Calculated properties

Heusler Cu₂TiAl by r2SCAN -> cell volume 213.9 Å³, number of formula units Z 4, volume per atom 13.37 Å³
CeGdS₃ [Pnma] by r2SCAN -> cell volume 465.8 Å³, number of atoms in the cell 20
SiGeC2 [Pmn21] by LDA -> cell volume 91.63 Å³, number of formula units Z 2, volume per atom 11.45 Å³
LiLu₂O₃H [Immm] by HSE06 -> cell volume (14 atoms) 137.2 Å³
Y₂AgSi₃ [P6̄m2] by r2SCAN -> cell volume (Z = 1) 119.5 Å³, volume per atom 19.91 Å³
tetragonal TlSe by r2SCAN+rVV10 -> cell volume (Z = 8) 452.3 Å³
Ta₇Ni₆ [R3̄m] by r2SCAN+rVV10 -> cell volume (hexagonal axes) 550.7 Å³, number of formula units Z 3
Cd₃Al₃SbAs₂Se₃ [Cm] by PET-MAD-S 1.6 (machine-learned potential) -> cell volume 638.3 Å³, number of atoms in the cell 24
TiPt₆Ga [P4/mmm] by r2SCAN -> cell volume 119.9 Å³, number of atoms in the cell 8
MgAl₂Se₂S₂ [C2] by PET-OMat-S+D3(BJ) (machine-learned potential) -> cell volume (14 atoms) 318.7 Å³
CuNiO₂ [Pmmm] by PBE -> cell volume 37.53 Å³, number of atoms in the cell 4
AuMn [Pm3̄m] by PBEsol (remark: not the ground state) -> cell volume (2 atoms) 31.41 Å³, volume per atom 15.71 Å³
Ta₃Nb₃C₄P₂ [R32] by PET-OMat-S (machine-learned potential) -> cell volume (hexagonal axes, 36 atoms) 556.1 Å³
Sr₄Bi₂S₇ [R3̄m] by HSE06+D3 -> cell volume (hexagonal axes, Z = 3) 999.2 Å³
Heusler TiNi₂Al by PW91 -> cell volume (Z = 4) 204.9 Å³
hexagonal InGaO₃ [P6₃/mmc] by PBE -> cell volume (Z = 2) 119.7 Å³
HoMgPd [P6̄2m] by r2SCAN -> cell volume (9 atoms) 190.8 Å³
BaCu4O5 [C2/m] by r2SCAN -> cell volume (Z = 16) 2278 Å³
CsTmZnTe₃ [Cmcm] by PBE+D3 -> cell volume (24 atoms) 827.5 Å³, volume per atom 34.48 Å³
HfMnFe4 [F-43m] by r2SCAN -> cell volume 321.1 Å³, number of formula units Z 4
Ga₅AlAs₄Bi₂ [P3m1] by CAM-B3LYP+SOC (remark: doubtful: the cell isn't fully relaxed) -> cell volume 308.1 Å³, number of formula units Z 1
BaScTe₂F [P4/mmm] by r2SCAN -> cell volume 142.1 Å³, number of atoms in the cell 5, volume per atom 28.42 Å³
LaRu2Ga2B [P4/mmm] by r2SCAN -> cell volume 99.17 Å³, number of atoms in the cell 6
Ca₄SnP [P4/mmm] by PBEsol -> cell volume 180.0 Å³, number of formula units Z 1